Compound & Space group & Functional & Average distance from Br to its 6 nearest neighbors [Å] & Average distance from Cl to its 6 nearest neighbors [Å] \\
\hline
CsRb2InBrCl3 & Pm & r2SCAN meta-GGA & 3.430 & 3.359 \\